## Ga3TeS2 (Cmcm)
hybrid DFT (HSE06) results
unit cell volume: 1338 Å³
number of atoms in the cell: 48

## orthorhombic ordered LiGa0.5In0.5O2 (#20)
DFT-PBE results
unit cell volume: 407.0 Å³
number of atoms in the cell: 32

## hexagonal Ru3NdB2 (#191)
DFT (r2SCAN) results
unit cell volume: 80.46 Å³
number of atoms in the cell: 6

## cubic Ni3Zr3Sb4 (#220)
DFT (r2SCAN) results
unit cell volume: 752.8 Å³
number of formula units Z: 4

## orthorhombic ZnLi2Cl2Br2 (#65)
DFT-PBEsol results
unit cell volume (14 atoms): 284.4 Å³

## tetragonal La4CaN4 (#87)
DFT (r2SCAN) results
unit cell volume (Z = 2): 369.3 Å³

## tetragonal V4Ta11 (#136)
DFT (r2SCAN) results
unit cell volume: 511.8 Å³
number of atoms in the cell: 30
volume per atom: 17.06 Å³

## monoclinic C2H6N4Se2 (#14)
r2SCAN+D3(BJ) results
unit cell volume: 315.9 Å³
number of formula units Z: 2

## TmBi2O4I (P4/mmm)
r2SCAN+D4 results
unit cell volume: 143.6 Å³
number of formula units Z: 1
volume per atom: 17.95 Å³

## tetragonal AlPt5Mg4 (#123)
DFT (r2SCAN) results
unit cell volume (Z = 1): 152.7 Å³

## B8 magnesium telluride
DFT (r2SCAN) results
unit cell volume (4 atoms): 105.3 Å³

## rhombohedral AgCuNa6O4 (#148)
MACE-MPA-0 (machine-learned potential) results
unit cell volume (hexagonal axes): 569.2 Å³
number of atoms in the cell: 36
volume per atom: 15.81 Å³

## tetragonal RuPrBa2O6 (#123)
MACE-MPA-0 (machine-learned potential) results
unit cell volume (10 atoms): 163.7 Å³
volume per atom: 16.37 Å³

## KC2O2N5 (P21/c)
DFT (r2SCAN) results
unit cell volume: 541.2 Å³
number of formula units Z: 4

## trigonal ordered Pb2ZnSe0.5Te2.5 (#156)
PET-OMat-S (machine-learned potential) results
unit cell volume (12 atoms): 384.0 Å³

## tetragonal La2PbSe4 (#122)
HSEsol results
unit cell volume: 734.7 Å³
number of formula units Z: 4

## hexagonal NiWP (#189)
MACE-MPA-0 (machine-learned potential) results
unit cell volume (Z = 3): 110.0 Å³

## Na11Ag3Mn2O9 (P3)
PBE+U results
unit cell volume (Z = 1): 375.0 Å³
volume per atom: 15.00 Å³

## monoclinic Si11Ge (#5)
DFT-PBEsol results
unit cell volume: 434.0 Å³
number of atoms in the cell: 24

## trigonal Ca2InO4H3 (#156)
DFT (r2SCAN) results
unit cell volume: 139.6 Å³
number of formula units Z: 1
volume per atom: 13.96 Å³

## monoclinic ZnZr2P (#11)
DFT (r2SCAN) results
unit cell volume: 140.8 Å³
number of formula units Z: 2

## cubic tantalum metal (#223)
SCAN+rVV10 results
unit cell volume (8 atoms): 143.2 Å³

## Mn3SnN (Cmcm)
DFT (r2SCAN) results
remark: doubtful: it relaxed to a cell whose proportions differ from the given one's by over 8%
unit cell volume (20 atoms): 287.3 Å³

## Tl2SnF6 (P-3m1)
DFT (r2SCAN) results
unit cell volume: 151.7 Å³
number of atoms in the cell: 9
volume per atom: 16.86 Å³